Calculated properties

Within DFT (PBEsol), MgAgCl3 (R-3) is found to have a cell volume V (hexagonal axes, Z = 6) of 645.1 Å³.
Sn3Si3C4Ge2 (Pmm2) was studied in DFT (r2SCAN), where its cell volume V equals 196.7 Å³ and its number of formula units Z equals 1.
Mn2VCr3W2O16 (Imm2) was studied in SevenNet-l3i5 (machine-learned potential) (remark: not the ground state), where its cell volume V (48 atoms) equals 522.5 Å³ and its volume per atom equals 10.89 Å³.
Within rev-vdW-DF2, TlZnCl4 (P-3) is found to have a cell volume V (Z = 2) of 313.0 Å³.
Within DFT (r2SCAN), BaHfSe3 (Pbca) is found to have a cell volume V (40 atoms) of 1160 Å³ and a volume per atom of 29.00 Å³.
Within DFT (r2SCAN), Hf4Mn3Co2Ga3 (C2/m) is found to have a cell volume V (Z = 2) of 372.7 Å³.
LiCl (F-43m) was studied in SevenNet-0 (machine-learned potential), where its cell volume V (8 atoms) equals 168.9 Å³.
Within hybrid DFT (HSE06), Cr4CuTe8 (F-43m) is found to have a cell volume V (Z = 4) of 1374 Å³.